Q: What does r2SCAN+rVV10 give for monoclinic NbOI2 (C2)?
A: The nearest neighbours (Nb–O) is 1.83 Å and the nearest neighbours (Nb–I) is 2.77 Å.

Q: What does DFT (r2SCAN) give for YSc3 (P63/mmc) (remark: metallic, and in good metals electrons carry most of the heat)?
A: The electronic thermal conductivity by Wiedemann Franz at 300 K (PBEsol) is 12 W/(m K), the bulk over shear modulus is 1.58, the longitudinal sound speed is 5.26 km/s, the transverse sound speed is 3.09 km/s, the mean sound speed is 3.42 km/s, the Debye temperature is 339 K and the minimum lattice thermal conductivity is 0.71 W/(m K).

Task: estimate the DFT (r2SCAN) result for Na3In3SnS8 (R-3m).
Answer: electrons per atom (filled shells, S 3p) 4.8 and band centre from the valence band top (filled shells, S 3p) -1.68 eV

Q: What does DFT (r2SCAN) give for monoclinic Y2Ga2Ge (C2/m)?
A: The interband ε2 (3 eV) is 14 and the interband ε2 (5 eV) is 9.4.